{"formula": "MgSnN2", "sg": "I-42d", "case": "Co on Sn's site, in equilibrium with the phases into which the crystal would decompose", "xc": "r2SCAN with HSE06 band edges", "midgap formation energy [eV]": 2.27}
{"formula": "ZnPt5Nb", "sg": "P4/mmm", "xc": "DFT-r2SCAN", "DOS at the Fermi level [per eV per atom]": 0.33}
{"formula": "CdCrO6I", "sg": "P312", "case": "neutral native Cr interstitial, supercell size: 27 atoms", "xc": "N12-SX", "remark": "not the ground state", "calculated largest gap near EF [eV]": 1.693, "calculated gap between the highest occupied and lowest unoccupied levels [eV]": 1.016, "net spin magnetization integrated over the cell [Bohr magnetons]": 9, "largest atomic spin magnetic moment [Bohr magnetons]": 2.673}
{"formula": "LiRuF6", "sg": "P312", "xc": "DFT (LDA)", "effective mass of electrons [m₀]": 4.08}
{"formula": "CuAuRb2Se2", "sg": "C2/m", "case": "uniaxial [001] strain of +1%", "xc": "r2SCAN+D3(BJ)-ATM+SOC", "atomic volume [Å3/atom]": 33.4}
{"formula": "ZnPd6Zr", "sg": "P4/mmm", "xc": "DFT-r2SCAN", "K0 [GPa]": 175}
{"formula": "SrMgCuZn", "sg": "R3m", "xc": "DFT-PBEsol", "remark": "without LO-TO splitting", "highest optical phonon frequency at Γ [1/cm]": 298}
{"formula": "Nb9TaTi6Al6Li8O50", "sg": "P1", "xc": "DFT-r2SCAN", "atomic volume [Å3/atom]": 11.6}
{"formula": "SnHf3Sr4O12", "sg": "P-1", "case": "substitutional Al on the Sn site", "xc": "r2SCAN with HSE06 band edges", "remark": "further charges may be stable", "zero-phonon line for electron capture in charge state 0 [eV]": 4.85, "lattice reorganization energy λ (e⁻ capture, initial q = 0) [eV]": 1.16, "average phonon energy for electron capture in charge state 0 [meV]": 56, "lower bound to the Huang-Rhys S factor for electron capture at a centre in charge state 0": 20.8, "configuration-coordinate crossing-point barrier for electron capture by the 0 charge state [eV]": 2.92, "PL peak position for radiative electron capture by the 0 charge state [eV]": 3.68}
{"formula": "α-quartz SiO2", "sg": "P3221", "case": "C on O's site next to F on O's site", "xc": "DFT-r2SCAN", "remark": "the host may rearrange around C_O–F_O(+3); C_O–F_O(+3) may not be converged", "binding energy for (C_O–F_O)••• from C_O•• + F_O• (> 0 is attractive) [eV]": -1.23}
{"formula": "Bi2BaO6(0 1 0)", "sg": "Fddd", "case": "outermost layer Bi2BaO6, subsurface Bi2BaO6", "xc": "DFT-r2SCAN", "E − E_VBM of occupied surface states [eV]": 0.12, "half the trace of the surface stress tensor (tensile positive) [N/m]": 0.5}
{"formula": "amorphous Zn20Ge10.4Sn9.6O60", "xc": "r2SCAN with HSE06's shift", "remark": "a learned potential made the glass", "n(633 nm)": 1.946}
{"formula": "NpCuBr6", "sg": "C2", "xc": "r2SCAN+U+rVV10", "distance between the nearest copper and bromine atoms [Å]": 2.40, "distance between the nearest neptunium and bromine atoms [Å]": 2.67}
{"formula": "CuYP", "sg": "P-62m", "case": "at the lattice parameters of YRuP", "xc": "DFT-HSE06", "calculated energy gap [eV]": 0.00}
{"formula": "PtPd4", "sg": "I4/m", "xc": "DFT-r2SCAN", "shortest Pd–Pd distance [Å]": 2.76, "distance between the nearest palladium and platinum atoms [Å]": 2.77}
{"formula": "AlCoY2", "sg": "P63/mmc", "xc": "DFT-r2SCAN", "shear modulus μ [GPa]": 21, "tensile modulus [GPa]": 54}